Computed values

[hybrid DFT (HSE06)] LiN3 (space group C2/m): ion-clamped dielectric constant = 2.76, refr. index = 1.66, optical birefringence = 0.541, normal-incidence reflectivity from ε∞ = 0.062, electronic polarizability = 3.78 Å³ per formula unit
[hybrid DFT (HSE06)] Sr₃MgNb₂O₉ (space group P3̄m1): ion-clamped dielectric constant = 4.04, refr. index = 2.01, optical birefringence = 0.031, normal-incidence reflectivity from ε∞ = 0.112, electronic polarizability = 23.1 Å³ per formula unit
[r²SCAN and r²SCAN+rVV10] olivine-type Li₂ZnI₄: ion-clamped dielectric constant = 3.98, lattice contribution to the permittivity ε_latt = 4.75, refr. index = 2.00, optical birefringence = 0.055, normal-incidence reflectivity from ε∞ = 0.110, electronic polarizability = 25.8 Å³ per formula unit
[hybrid DFT (HSE06)] diamond-cubic Ge (space group Fd3̄m): ion-clamped dielectric constant = 15.7, refr. index = 3.96, optical birefringence = 0.000, normal-incidence reflectivity from ε∞ = 0.356, electronic polarizability = 4.52 Å³ per formula unit [lab value: electronic permittivity = 16 (square of refractive index), refractive index = 4 (rounded)]
[hybrid DFT (HSE06)] AgScSeS (space group R3m): ion-clamped dielectric constant = 7.10, refr. index = 2.66, optical birefringence = 0.025, normal-incidence reflectivity from ε∞ = 0.206, electronic polarizability = 14.3 Å³ per formula unit
[hybrid DFT (HSE06)] Rb3Al2(PO4)3 (space group Cmc21): ion-clamped dielectric constant = 2.21, refr. index = 1.49, optical birefringence = 0.013, normal-incidence reflectivity from ε∞ = 0.038, electronic polarizability = 22.4 Å³ per formula unit
[hybrid DFT (HSE06)] Sr₃InCrO₆ (space group R3̄c): ion-clamped dielectric constant = 3.87, refr. index = 1.97, optical birefringence = 0.138, normal-incidence reflectivity from ε∞ = 0.106, electronic polarizability = 17.7 Å³ per formula unit
[hybrid DFT (HSE06)] FeC₄O₄·2H₂O (space group R3̄): ion-clamped dielectric constant = 2.58, refr. index = 1.61, optical birefringence = 0.008, normal-incidence reflectivity from ε∞ = 0.054, electronic polarizability = 15.0 Å³ per formula unit